Within DFT (PBE), Co₂CS (space group Pmn2₁) is found to have a unit-cell volume (8 atoms) of 88.96 Å³ and a volume per atom of 11.12 Å³. Within PET-OMat-S (machine-learned potential), InAl2GaBP5 (space group Cm) is found to have a volume of the conventional unit cell of 801.9 Å³, a number of atoms in the cell of 40 and a volume per atom of 20.05 Å³. Within DFT (PBE), Ca5MnAl4Ge5 (space group P3m1) is found to have a unit cell volume (Z = 1) of 343.4 Å³. Ca₂FeC₆N₆ (space group P3̄1m) was studied in r2SCAN meta-GGA, where its unit cell volume (15 atoms) equals 234.5 Å³ and its volume per atom equals 15.63 Å³. Within DFT (PBEsol), strontium scandium niobium oxide (Sr₃ScNbO₇) (space group I4mm) is found to have a unit cell volume of 335.3 Å³ and a number of formula units Z of 2. intermetallic Ca₄AuZn (space group P4/mmm) was studied in DFT (PBEsol), where its cell volume V (Z = 1) equals 171.9 Å³. La3Mg2Pd4 (space group C2/m) was studied in r2SCAN meta-GGA, where its volume of the conventional unit cell (18 atoms) equals 425.0 Å³. Within DFT (PBEsol), palladium telluride (Pd₃Te₈) (space group R3̄) is found to have a conventional cell volume (hexagonal axes) of 811.4 Å³ and a number of atoms in the cell of 33.